Computed values

| Compound | Theory | Specific interface energy γ_i [J/m^2] |
|---|---|---|
| interface between PdH and GaN(0001) | r2SCAN | 0.26 |
| interface between Pt and BAs(001) | r2SCAN | -0.422 |
| interface between CrB and Si(111) | r2SCAN | 2.04 |
| interface between TaSi2 and ZnSe(001) | r2SCAN | 1.49 |
| interface between LuB2 and AlGaAs2(110) | r2SCAN | 0.87 |
| NiAs on CdTe(001) | r2SCAN | 0.85 |
| Zr3Ir on ZnO(10-10) | r2SCAN | -2.48 |
| interface between Mo and 3C-SiC(110) | r2SCAN | 2.12 |